With r²SCAN, we obtain for CuLuTe2 (space group P2/m, monoclinic) an atomic volume of 27.2 A^3/atom.
Calculations on Al3BaCo2Ga6 (space group P6/mmm, hexagonal) with r²SCAN yield a volumetric mass density of 6.04 g/cm³, a decomposition energy ΔEd (compound minus competing phases) of 23 meV atom⁻¹, a cohesive energy of the solid of 3.66 eV atom⁻¹ and a density of states at the Fermi level of 0.12 per eV per atom.
Calculations on La3N4Th (100) (space group Pm-3m, cubic) with PBE yield a surface energy per unit area of 0.57 J/m2.
Calculations on metatitanic acid (TiO(OH)2) (space group Ima2, orthorhombic) with r2SCAN+rVV10 yield an enthalpy of formation of -2.16 eV atom⁻¹.
Calculations on B2NP (space group I-42d) with rVV10 yield a hole effective mass (harmonic mean over directions) of 0.543 m0.
With r²SCAN, we obtain for N2TaTi (space group P6_3/mmc, hexagonal) (spin-unpolarized) a volumetric mass density of 10.35 g/cm³, a cohesive energy of the solid of 7.03 eV atom⁻¹ and a density of states at the Fermi level of 0.47 per eV per atom.
With r²SCAN, we obtain for Co2CuLiPd4 (space group R-3m, rhombohedral) a total magnetic moment per atom of 0.63 μB per atom.
With r²SCAN, we obtain for HgI4Zn (space group P-4m2, tetragonal) an electron effective mass averaged in the layer plane from r2SCAN of 0.29 m0.
Calculations on indium(I) iodide (InI) (space group Cmcm, orthorhombic) with PBE yield a calculated electronic band gap of 1.23 eV.
With r2SCAN+rVV10, we obtain for CdMgRb2Sb2 (space group P-6m2, hexagonal) an enthalpy of formation of -0.55 eV atom⁻¹.
Calculations on Bi2I2Mg4Te3 (space group P-3m1, trigonal) with optB86b-vdW yield a volumetric mass density of 5.60 g/cm³, a decomposition energy ΔEd (compound minus competing phases) of 36 meV atom⁻¹ and a density of states at the Fermi level of 0.05 per eV per atom.
Calculations on Mg3MoN4 (space group I-43m) with r²SCAN yield an enthalpy of formation of -0.90 eV atom⁻¹.